{"formula": "ScBiBr6", "sg": "No. 5", "xc": "r2SCAN+rVV10", "mh* (DOS) [m_0]": 4.4, "hole effective density of states (Nv) at 300 K [per cm³]": 2.3e+20, "energy spacing of the two uppermost valence bands [eV]": 0.19}
{"formula": "ErTbSe2Br2", "sg": "No. 25", "xc": "r2SCAN+rVV10", "mh* (DOS) [m_0]": 1.8, "hole effective density of states (Nv) at 300 K [per cm³]": 6.1e+19, "energy spacing of the two uppermost valence bands [eV]": 0.00}
{"formula": "RhNbS4", "sg": "No. 31", "xc": "r2SCAN+rVV10", "mh* (DOS) [m_0]": 4.3, "hole effective density of states (Nv) at 300 K [per cm³]": 2.3e+20, "energy spacing of the two uppermost valence bands [eV]": 0.00}
{"formula": "TaGaOBr4", "sg": "No. 5", "xc": "r2SCAN+rVV10", "mh* (DOS) [m_0]": 1.0, "hole effective density of states (Nv) at 300 K [per cm³]": 2.6e+19, "energy spacing of the two uppermost valence bands [eV]": 0.90}
{"formula": "MgCa5Br12", "sg": "No. 12", "xc": "r2SCAN+rVV10", "mh* (DOS) [m_0]": 1.6, "hole effective density of states (Nv) at 300 K [per cm³]": 5.1e+19, "energy spacing of the two uppermost valence bands [eV]": 0.29}
{"formula": "CdCu3Cl8", "sg": "No. 12", "xc": "r2SCAN+rVV10", "mh* (DOS) [m_0]": 5.8, "hole effective density of states (Nv) at 300 K [per cm³]": 3.5e+20, "splitting between the top valence band and the next same-spin band [eV]": 0.10}
{"formula": "InCl3", "sg": "No. 12", "xc": "r2SCAN+rVV10", "mh* (DOS) [m_0]": 4.4, "hole effective density of states (Nv) at 300 K [per cm³]": 2.3e+20, "energy spacing of the two uppermost valence bands [eV]": 0.01}